First-principles data

ZrMoO4 (space group P21/c)
functional: r²SCAN
theoretical density: 5.84 g/cm^3
decomposition energy (negative if stable): 46 meV per atom
cohesive energy per atom: 6.66 eV/atom
DOS at EF: 0.10 per eV per atom

stannite Cu2ZnSiTe4 (space group I-42m)
functional: r²SCAN+rVV10
theoretical density: 5.80 g/cm^3
decomposition energy (negative if stable): 11 meV per atom
cohesive energy per atom: 3.30 eV/atom
observed: density 5.77 g/cm³ (stannite, 300 K, X-ray)

CaRh4B (space group P6/mmm)
functional: r²SCAN
theoretical density: 8.47 g/cm^3

Co3RuN4 (space group P-43m)
functional: r²SCAN
theoretical density: 6.83 g/cm^3
decomposition energy (negative if stable): 118 meV per atom
cohesive energy per atom: 4.84 eV/atom
DOS at EF: 0.47 per eV per atom